DFT-LDA gives Ag5Au2 in I4/mmm (+2% biaxial strain in the (100) plane, other dimensions held) (remark: doubtful: the k-mesh, or the interpolation on it, may be too coarse) a mean density of states in a window of roughly ±0.2 eV centred on E_F of 0.241 states/eV per atom.

HSE gives CoPdCu in Imm2 (remark: doubtful: it relaxed to a cell whose proportions differ from the given one's by over 8%) a mean density of states in a window of roughly ±0.2 eV centred on E_F of 0.349 states/eV per atom, a spin polarisation of the electronic states near the Fermi level of -38.48 % and a maximum local spin moment of 2.447 μB.